Computed values

| formula | space group | theory | real part of the relative permittivity at 633 nm | absorptive part ε$_{2}$ of the complex permittivity for 633 nm light |
|---|---|---|---|---|
| Mg3RhIn3 | P63/mmc | DFT-r2SCAN | -10 | 21 |